Computed values

We ran r2SCAN on NdRu₃B₂ (space group P6/mmm) and found that its density is 9.68 g/cm³, its energy above competing phases is 38 meV/atom and its states at Fermi level is 0.62 per eV per atom.

When CeZn6Al3 (space group Cmmm) is calculated with r2SCAN, the density is 5.93 g/cm³, the energy above competing phases is 61 meV/atom, the cohesive energy is 2.55 eV/atom and the states at Fermi level is 0.34 per eV per atom.

When Cs₂LiBiF₆ (space group Fm-3m) is calculated with r²SCAN+rVV10, the density is 5.76 g/cm³ and the cohesive energy is 4.01 eV/atom.

We ran r2SCAN on CaYSe2 (space group R-3m) and found that its density is 4.82 g/cm³, its cohesive energy is 4.97 eV/atom and its states at Fermi level is 0.366 per eV per atom.

When Na₃RhSi (space group P-6m2) is calculated with r2SCAN, the density is 2.34 g/cm³, the energy above competing phases is 181 meV/atom, the cohesive energy is 2.85 eV/atom and the states at Fermi level is 0.43 per eV per atom.

We ran r²SCAN+U on Cs₃Mo₂Br₉ (space group R3m) and found that its density is 4.37 g/cm³ and its energy above competing phases is 8 meV/atom.

When CuCd₂O₃ (space group Immm) is calculated with r2SCAN, the density is 7.74 g/cm³, the cohesive energy is 3.42 eV/atom and the states at Fermi level is 0.005 per eV per atom.

When K₂BeH₄ (space group P2₁/m) is calculated with r²SCAN+rVV10, the density is 1.37 g/cm³, the energy above competing phases is 30 meV/atom and the cohesive energy is 2.52 eV/atom.

We ran r2SCAN on Lu₂C₂Te (space group C2/m) and found that its density is 9.03 g/cm³, its cohesive energy is 6.06 eV/atom and its states at Fermi level is 0.318 per eV per atom.

In experiments on Dy3CuGeS7 (P63), the density is 5.839 g/cm³ (hexagonal, calculated from X-ray cell). When Dy₃CuGeS₇ (space group P6₃) is calculated with r2SCAN, the density is 5.78 g/cm³ and the energy above competing phases is -20 meV/atom.

When Sc₃I₅Br (space group P3m1) is calculated with r²SCAN+rVV10, the density is 4.87 g/cm³, the cohesive energy is 3.73 eV/atom and the states at Fermi level is 0.64 per eV per atom.

When BaCrO₃Cl₂ (space group P1) is calculated with r²SCAN+rVV10, the density is 3.50 g/cm³, the energy above competing phases is 69 meV/atom and the cohesive energy is 4.67 eV/atom.

We ran r²SCAN+rVV10 on Pd₄InSb₃ (space group Imm2) and found that its density is 9.36 g/cm³, its energy above competing phases is 0 meV/atom, its cohesive energy is 4.08 eV/atom and its states at Fermi level is 0.38 per eV per atom.

As measured, Ag2HgSnS4 (orthorhombic) has a density of 5.774 g/cm³ (calculated from lattice parameters, X-ray). When Ag2HgSnS4 (space group Pmn21) is calculated with r²SCAN+rVV10, the density is 5.67 g/cm³, the energy above competing phases is 17 meV/atom and the cohesive energy is 3.15 eV/atom.

We ran r²SCAN+rVV10 on CsTlI3 (space group Cmcm) and found that its density is 5.50 g/cm³, its energy above competing phases is 52 meV/atom, its cohesive energy is 2.48 eV/atom and its states at Fermi level is 0.40 per eV per atom.

We ran r2SCAN on CsBa2Al2H11 (space group I4/mmm) and found that its density is 3.24 g/cm³, its energy above competing phases is -4 meV/atom and its cohesive energy is 2.80 eV/atom.